r2SCAN + spin-orbit coupling run on orthorhombic CaMgSi [Pnma, orthorhombic] (remark: The undoped crystal's own electrons and holes change the coefficient by 10 μV/K or more up to 10¹⁸ per cm³ at 300 K, up to 10¹⁹ at 600 K and up to 10²⁰ at 900 K, and the second set's often at heavier doping and lower temperature too. Those values, of which some even have their sign reversed, hang on the gap, and on giving electrons and holes the same relaxation time. r2SCAN usually makes a gap too narrow. HSE06 gives these bands a gap of 0.29 eV) finished: thermoelectric power of the undoped crystal at room temperature with density-of-states scattering = 242 μV/K, thermoelectric power of the undoped crystal at 600 K with density-of-states scattering = 124 μV/K, thermoelectric power of the undoped crystal at 900 K with density-of-states scattering = 81 μV/K
r2SCAN + spin-orbit coupling run on WMo3Se8 [P-6m2] (remark: The undoped crystal's own electrons and holes change the coefficient by 10 μV/K or more up to 10¹⁸ per cm³ at 900 K, and the second set's often at heavier doping and lower temperature too. Those values hang on the gap, and on giving electrons and holes the same relaxation time. r2SCAN usually makes a gap too narrow) finished: thermoelectric power of the undoped crystal at 600 K with density-of-states scattering = 383 μV/K, thermoelectric power of the undoped crystal at 900 K with density-of-states scattering = 332 μV/K
HSE06 + spin-orbit coupling run on TiGeTe6 [C2/m] finished: thermoelectric power of the undoped crystal at room temperature with density-of-states scattering = -336 μV/K, thermoelectric power of the undoped crystal at 600 K with density-of-states scattering = -63 μV/K, thermoelectric power of the undoped crystal at 900 K with density-of-states scattering = 19 μV/K
r2SCAN + spin-orbit coupling run on Ba2SnTe3 [C2/c] finished: thermoelectric power of the undoped crystal at 900 K with density-of-states scattering = -1062 μV/K
r2SCAN + spin-orbit coupling run on rhombohedral Sn4GeTe4Se [R3m, rhombohedral] (remark: The undoped crystal's own electrons and holes change the coefficient by 10 μV/K or more up to 10¹⁸ per cm³ at 300 K, up to 10¹⁹ at 600 K and up to 10²⁰ at 900 K, and the second set's often at heavier doping and lower temperature too. Those values, of which some even have their sign reversed, hang on the gap, and on giving electrons and holes the same relaxation time. r2SCAN usually makes a gap too narrow. HSE06 gives these bands a gap of 0.17 eV) finished: thermoelectric power of the undoped crystal at room temperature with density-of-states scattering = 52 μV/K, thermoelectric power of the undoped crystal at 600 K with density-of-states scattering = 60 μV/K, thermoelectric power of the undoped crystal at 900 K with density-of-states scattering = 57 μV/K
HSE06 + spin-orbit coupling run on monoclinic In2Sn3S7 [P21/m, monoclinic] finished: thermoelectric power of the undoped crystal at 600 K with density-of-states scattering = -30 μV/K, thermoelectric power of the undoped crystal at 900 K with density-of-states scattering = 70 μV/K
HSE06 + spin-orbit coupling run on monoclinic AgHgSbSe2 [P21/m, monoclinic] finished: thermoelectric power of the undoped crystal at room temperature with density-of-states scattering = 504 μV/K, thermoelectric power of the undoped crystal at 600 K with density-of-states scattering = 284 μV/K, thermoelectric power of the undoped crystal at 900 K with density-of-states scattering = 185 μV/K
HSE06 + spin-orbit coupling run on rhombohedral Sb2TeS2 [R-3m, rhombohedral] finished: thermoelectric power of the undoped crystal at 600 K with density-of-states scattering = -762 μV/K, thermoelectric power of the undoped crystal at 900 K with density-of-states scattering = -509 μV/K
HSE06 + spin-orbit coupling run on rhombohedral As2Se2S [R3m, rhombohedral] finished: thermoelectric power of the undoped crystal at 600 K with density-of-states scattering = -741 μV/K, thermoelectric power of the undoped crystal at 900 K with density-of-states scattering = -481 μV/K
r2SCAN + spin-orbit coupling run on BiCu2AlSe4 [I-42m] (remark: The undoped crystal's own electrons and holes change the coefficient by 10 μV/K or more up to 10¹⁹ per cm³ at 300 K, up to 10²⁰ at 600 K and up to 10²⁰ at 900 K, and the second set's often at heavier doping and lower temperature too. Those values hang on the gap, and on giving electrons and holes the same relaxation time. r2SCAN usually makes a gap too narrow. HSE06 gives these bands a gap of 0.38 eV) finished: thermoelectric power of the undoped crystal at room temperature with density-of-states scattering = -110 μV/K, thermoelectric power of the undoped crystal at 600 K with density-of-states scattering = -118 μV/K, thermoelectric power of the undoped crystal at 900 K with density-of-states scattering = -115 μV/K
HSE06 + spin-orbit coupling run on orthorhombic Cd2GeP4 [Pnma, orthorhombic] finished: thermoelectric power of the undoped crystal at 600 K with density-of-states scattering = -24 μV/K, thermoelectric power of the undoped crystal at 900 K with density-of-states scattering = -14 μV/K
HSE06 + spin-orbit coupling run on CaBiO3 [R3] finished: thermoelectric power of the undoped crystal at 900 K with density-of-states scattering = -803 μV/K
r2SCAN + spin-orbit coupling run on trigonal MgBe2P2 [P-3m1, trigonal] (remark: The undoped crystal's own electrons and holes change the coefficient by 10 μV/K or more up to 10¹⁸ per cm³ at 900 K, and the second set's often at heavier doping and lower temperature too. Those values hang on the gap, and on giving electrons and holes the same relaxation time. r2SCAN usually makes a gap too narrow. HSE06 gives these bands a gap of 1.26 eV) finished: thermoelectric power of the undoped crystal at 600 K with density-of-states scattering = -674 μV/K, thermoelectric power of the undoped crystal at 900 K with density-of-states scattering = -485 μV/K
HSE06 + spin-orbit coupling run on C16H8Cl2Cu2N4O2 [P-1] (remark: The electrons are so heavy that they may hop rather than move in bands, which the calculation assumes) finished: thermoelectric power of the undoped crystal at 600 K with density-of-states scattering = 481 μV/K, thermoelectric power of the undoped crystal at 900 K with density-of-states scattering = 441 μV/K
DFT-HSE06 run on cubic DyP [Fm-3m, cubic] finished: thermoelectric power of the undoped crystal at room temperature with density-of-states scattering = -6 μV/K, thermoelectric power of the undoped crystal at 600 K with density-of-states scattering = -11 μV/K, thermoelectric power of the undoped crystal at 900 K with density-of-states scattering = -15 μV/K
r2SCAN + spin-orbit coupling run on trigonal Ge2Sb2S5 [P-3m1, trigonal] (remark: The undoped crystal's own electrons and holes change the coefficient by 10 μV/K or more up to 10²⁰ per cm³ at 300 K, up to 10²⁰ at 600 K and up to 10²¹ at 900 K, and the second set's often at heavier doping and lower temperature too. Those values, of which some even have their sign reversed, hang on the overlap, and on giving electrons and holes the same relaxation time. r2SCAN can close a real gap. HSE06 gives these bands a gap of 0.07 eV) finished: thermoelectric power of the undoped crystal at 600 K with density-of-states scattering = -2 μV/K, thermoelectric power of the undoped crystal at 900 K with density-of-states scattering = 1 μV/K